Computed values

We ran r²SCAN on Y₂Ir₄CuSi₃ (yttrium iridium copper silicide) [P-4m2] and found that its bare conduction-electron plasma energy Ep is 3.44 eV, its lowest bare plasma energy over all polarisations is 2.27 eV, its lowest bulk plasmon energy is 19.05 eV, its −Re(ε)/Im(ε) at a wavelength of 633 nm is 0.01, its solar energy absorption of an opaque layer is 45 % and its fraction of daylight transmitted by a 10-nm-thick film is 24 %.
We ran r²SCAN on Ag₄GeP₁₀ [R3m] and found that its bare conduction-electron plasma energy Ep is 1.48 eV, its lowest bare plasma energy over all polarisations is 1.28 eV, its lowest bulk plasmon energy is 17.53 eV, its onset of interband transitions is 0.48 eV, its solar energy absorption of an opaque layer is 63 % and its fraction of daylight transmitted by a 10-nm-thick film is 39 %.
When antiperovskite CuMn₃N [Pm-3m] is calculated with r²SCAN, the bare conduction-electron plasma energy Ep is 3.21 eV, the lowest bulk plasmon energy is 13.39 eV, the solar energy absorption of an opaque layer is 54 %, the fraction of daylight transmitted by a 10-nm-thick film is 27 % and the mean imaginary part of the interband dielectric function from 800 to 2500 nm is 17.
We ran r²SCAN on SrPd₂As₂ (strontium palladium arsenide) [I4/mmm] and found that its bare conduction-electron plasma energy Ep is 3.89 eV, its lowest bare plasma energy over all polarisations is 2.43 eV, its lowest bulk plasmon energy is 12.67 eV, its −Re(ε)/Im(ε) at a wavelength of 633 nm is 0.31, its solar energy absorption of an opaque layer is 43 % and its fraction of daylight transmitted by a 10-nm-thick film is 41 %.
When La₈P₃SeTe₄ [R-3m] is calculated with r²SCAN+rVV10, the bare conduction-electron plasma energy Ep is 2.78 eV, the lowest bare plasma energy over all polarisations is 2.12 eV, the lowest bulk plasmon energy is 1.59 eV, the transparency window width above the plasmon energy is 0.00 eV, the solar energy absorption of an opaque layer is 62 % and the fraction of daylight transmitted by a 10-nm-thick film is 69 %.
We ran r²SCAN on LaRhGa₄Ge₂ (lanthanum rhodium gallium germanide) [P4/mmm] and found that its bare conduction-electron plasma energy Ep is 3.84 eV, its lowest bare plasma energy over all polarisations is 3.57 eV, its lowest bulk plasmon energy is 15.14 eV, its −Re(ε)/Im(ε) at a wavelength of 633 nm is 0.06, its solar energy absorption of an opaque layer is 38 % and its fraction of daylight transmitted by a 10-nm-thick film is 21 %.
We ran r²SCAN on Sc6PTe3S2 [C2/m] and found that its bare conduction-electron plasma energy Ep is 2.78 eV, its lowest bare plasma energy over all polarisations is 1.51 eV, its lowest bulk plasmon energy is 17.77 eV, its solar energy absorption of an opaque layer is 56 %, its fraction of daylight transmitted by a 10-nm-thick film is 44 % and its spectral width of the hyperbolic regime is 0.53 eV.
We ran r²SCAN on Cu₃Se₂ (copper selenide) [R3m] and found that its bare conduction-electron plasma energy Ep is 3.84 eV, its lowest bare plasma energy over all polarisations is 3.70 eV, its lowest bulk plasmon energy is 1.63 eV, its transparency window width above the plasmon energy is 0.27 eV, its solar energy absorption of an opaque layer is 58 % and its fraction of daylight transmitted by a 10-nm-thick film is 65 %.
When the La-Pt-Cu compound La₄Pt₃Cu [Pm] is calculated with r²SCAN, the bare conduction-electron plasma energy Ep is 3.22 eV, the lowest bare plasma energy over all polarisations is 2.91 eV, the lowest bulk plasmon energy is 11.60 eV, the −Re(ε)/Im(ε) at a wavelength of 633 nm is 0.04, the solar energy absorption of an opaque layer is 45 % and the fraction of daylight transmitted by a 10-nm-thick film is 33 %.
When Hf4CuC3 [P63/mmc] is calculated with r²SCAN, the bare conduction-electron plasma energy Ep is 3.17 eV, the lowest bare plasma energy over all polarisations is 2.74 eV, the lowest bulk plasmon energy is 16.38 eV, the solar energy absorption of an opaque layer is 47 %, the fraction of daylight transmitted by a 10-nm-thick film is 29 % and the spectral width of the hyperbolic regime is 0.00 eV.
When the Lu-Cu-Al compound LuCu₄Al₈ [I4/mmm] is calculated with r²SCAN, the bare conduction-electron plasma energy Ep is 4.49 eV, the lowest bare plasma energy over all polarisations is 4.42 eV, the lowest bulk plasmon energy is 16.57 eV, the −Re(ε)/Im(ε) at a wavelength of 633 nm is 0.16, the solar energy absorption of an opaque layer is 32 % and the fraction of daylight transmitted by a 10-nm-thick film is 12 %.
We ran r²SCAN on the Rh-Pt-Ga compound RhPtGa₄ [I4₁/amd] and found that its bare conduction-electron plasma energy Ep is 6.96 eV, its −Re(ε)/Im(ε) at a wavelength of 633 nm is 2.6, its solar energy absorption of an opaque layer is 24 %, its fraction of daylight transmitted by a 10-nm-thick film is 51 % and its mean imaginary part of the interband dielectric function from 800 to 2500 nm is 27.
When Sc3IrIn2Al3 [P-62m] is calculated with r²SCAN, the bare conduction-electron plasma energy Ep is 3.20 eV, the lowest bulk plasmon energy is 14.25 eV, the solar energy absorption of an opaque layer is 48 %, the fraction of daylight transmitted by a 10-nm-thick film is 26 %, the spectral width of the hyperbolic regime is 0.00 eV and the mean imaginary part of the interband dielectric function from 800 to 2500 nm is 27.
We ran r²SCAN on As₃GeSe₄Y₈ [R-3m] and found that its bare conduction-electron plasma energy Ep is 4.35 eV, its lowest bare plasma energy over all polarisations is 4.21 eV, its lowest bulk plasmon energy is 1.36 eV, its transparency window width above the plasmon energy is 0.09 eV, its solar energy absorption of an opaque layer is 60 % and its fraction of daylight transmitted by a 10-nm-thick film is 58 %.
We ran r²SCAN on AsBaNi₂Sb [I4mm] and found that its bare conduction-electron plasma energy Ep is 4.26 eV, its lowest bare plasma energy over all polarisations is 2.54 eV, its lowest bulk plasmon energy is 12.50 eV, its −Re(ε)/Im(ε) at a wavelength of 633 nm is 0.00, its solar energy absorption of an opaque layer is 49 % and its fraction of daylight transmitted by a 10-nm-thick film is 48 %.
When the Y-Zr-Rh compound YZrRh [P-62m] is calculated with r²SCAN, the bare conduction-electron plasma energy Ep is 3.15 eV, the lowest bare plasma energy over all polarisations is 2.71 eV, the lowest bulk plasmon energy is 8.45 eV, the −Re(ε)/Im(ε) at a wavelength of 633 nm is 0.01, the solar energy absorption of an opaque layer is 47 % and the fraction of daylight transmitted by a 10-nm-thick film is 33 %.
When BaLa₅Se₆ (barium lanthanum selenide) [C2/m] is calculated with r²SCAN+rVV10, the bare conduction-electron plasma energy Ep is 4.34 eV, the lowest bare plasma energy over all polarisations is 4.14 eV, the lowest bulk plasmon energy is 11.05 eV, the solar energy absorption of an opaque layer is 49 %, the fraction of daylight transmitted by a 10-nm-thick film is 71 % and the spectral width of the hyperbolic regime is 0.00 eV.
When the Sc-Ag-In compound Sc₂AgIn₃ [Pmm2] is calculated with r²SCAN, the bare conduction-electron plasma energy Ep is 3.91 eV, the lowest bare plasma energy over all polarisations is 3.38 eV, the lowest bulk plasmon energy is 12.30 eV, the solar energy absorption of an opaque layer is 44 %, the fraction of daylight transmitted by a 10-nm-thick film is 25 % and the spectral width of the hyperbolic regime is 0.00 eV.
When BaPdGa4 [Pmma] is calculated with r²SCAN, the bare conduction-electron plasma energy Ep is 4.45 eV, the lowest bare plasma energy over all polarisations is 3.91 eV, the lowest bulk plasmon energy is 12.12 eV, the −Re(ε)/Im(ε) at a wavelength of 633 nm is 0.08, the solar energy absorption of an opaque layer is 39 % and the fraction of daylight transmitted by a 10-nm-thick film is 19 %.
We ran r²SCAN on ScCu4Zn2Al [R-3m] and found that its bare conduction-electron plasma energy Ep is 5.94 eV, its lowest bulk plasmon energy is 14.17 eV, its −Re(ε)/Im(ε) at a wavelength of 633 nm is 0.51, its solar energy absorption of an opaque layer is 32 %, its fraction of daylight transmitted by a 10-nm-thick film is 28 % and its spectral width of the hyperbolic regime is 0.00 eV.
When Mg2Ni2In [Immm] is calculated with r²SCAN, the bare conduction-electron plasma energy Ep is 5.53 eV, the lowest bare plasma energy over all polarisations is 4.26 eV, the lowest bulk plasmon energy is 13.15 eV, the −Re(ε)/Im(ε) at a wavelength of 633 nm is 0.19, the solar energy absorption of an opaque layer is 38 % and the fraction of daylight transmitted by a 10-nm-thick film is 30 %.
When V2MnFe [Fm-3m] is calculated with r²SCAN, the bare conduction-electron plasma energy Ep is 4.62 eV, the lowest bulk plasmon energy is 15.63 eV, the solar energy absorption of an opaque layer is 43 %, the fraction of daylight transmitted by a 10-nm-thick film is 23 % and the mean imaginary part of the interband dielectric function from 800 to 2500 nm is 34.
When Sr₂PdGe₂ (strontium palladium germanide) [C2/m] is calculated with r²SCAN, the bare conduction-electron plasma energy Ep is 2.73 eV, the lowest bare plasma energy over all polarisations is 1.17 eV, the lowest bulk plasmon energy is 12.36 eV, the solar energy absorption of an opaque layer is 53 %, the fraction of daylight transmitted by a 10-nm-thick film is 36 % and the spectral width of the hyperbolic regime is 0.41 eV.
We ran r²SCAN on the Ti-Ni-Pd compound Ti₅NiPd₄ [P4/mmm] and found that its bare conduction-electron plasma energy Ep is 4.34 eV, its lowest bare plasma energy over all polarisations is 4.11 eV, its lowest bulk plasmon energy is 11.58 eV, its −Re(ε)/Im(ε) at a wavelength of 633 nm is 0.25, its solar energy absorption of an opaque layer is 38 % and its fraction of daylight transmitted by a 10-nm-thick film is 31 %.
When the Nb-Ru-Zn compound Nb₂Ru₃Zn [Cmmm] is calculated with r²SCAN, the bare conduction-electron plasma energy Ep is 3.28 eV, the lowest bare plasma energy over all polarisations is 2.68 eV, the lowest bulk plasmon energy is 14.03 eV, the solar energy absorption of an opaque layer is 42 %, the fraction of daylight transmitted by a 10-nm-thick film is 10 % and the spectral width of the hyperbolic regime is 0.00 eV.
We ran r²SCAN+rVV10 on the Zr-Bi compound ZrBi₂ [I4/mcm] and found that its bare conduction-electron plasma energy Ep is 2.00 eV, its lowest bare plasma energy over all polarisations is 1.76 eV, its lowest bulk plasmon energy is 16.57 eV, its solar energy absorption of an opaque layer is 43 %, its fraction of daylight transmitted by a 10-nm-thick film is 15 % and its spectral width of the hyperbolic regime is 0.00 eV.
When the Ta-W-Ru compound Ta₅W₄Ru [P4/mmm] is calculated with r²SCAN, the bare conduction-electron plasma energy Ep is 5.78 eV, the lowest bare plasma energy over all polarisations is 4.61 eV, the −Re(ε)/Im(ε) at a wavelength of 633 nm is 0.16, the solar energy absorption of an opaque layer is 37 %, the fraction of daylight transmitted by a 10-nm-thick film is 22 % and the spectral width of the hyperbolic regime is 0.00 eV.
We ran r²SCAN on AlAsC₂V₄ [P-6m2] and found that its bare conduction-electron plasma energy Ep is 3.19 eV, its lowest bare plasma energy over all polarisations is 1.43 eV, its lowest bulk plasmon energy is 22.02 eV, its solar energy absorption of an opaque layer is 45 %, its fraction of daylight transmitted by a 10-nm-thick film is 24 % and its spectral width of the hyperbolic regime is 0.01 eV.
When ordered SrIn₂.₅Ga₁.₅ [P-4m2] is calculated with r²SCAN, the bare conduction-electron plasma energy Ep is 3.76 eV, the lowest bare plasma energy over all polarisations is 2.04 eV, the lowest bulk plasmon energy is 11.51 eV, the −Re(ε)/Im(ε) at a wavelength of 633 nm is 0.07, the solar energy absorption of an opaque layer is 36 % and the fraction of daylight transmitted by a 10-nm-thick film is 16 %.
We ran r²SCAN+rVV10 on YScSb₂ (yttrium scandium antimonide) [R-3m] and found that its bare conduction-electron plasma energy Ep is 2.52 eV, its lowest bulk plasmon energy is 15.27 eV, its solar energy absorption of an opaque layer is 58 %, its fraction of daylight transmitted by a 10-nm-thick film is 32 %, its spectral width of the hyperbolic regime is 0.00 eV and its mean imaginary part of the interband dielectric function from 800 to 2500 nm is 9.8.
We ran r²SCAN on La₂Pt₆AlSi (lanthanum platinum aluminum silicide) [Pmmn] and found that its bare conduction-electron plasma energy Ep is 3.33 eV, its lowest bare plasma energy over all polarisations is 2.82 eV, its lowest bulk plasmon energy is 11.98 eV, its −Re(ε)/Im(ε) at a wavelength of 633 nm is 0.09, its solar energy absorption of an opaque layer is 42 % and its fraction of daylight transmitted by a 10-nm-thick film is 27 %.
We ran r²SCAN on Co₂NiSi (cobalt nickel silicide) [I-4m2] and found that its bare conduction-electron plasma energy Ep is 5.50 eV, its lowest bare plasma energy over all polarisations is 5.20 eV, its lowest bulk plasmon energy is 19.82 eV, its −Re(ε)/Im(ε) at a wavelength of 633 nm is 0.01, its solar energy absorption of an opaque layer is 38 % and its fraction of daylight transmitted by a 10-nm-thick film is 17 %.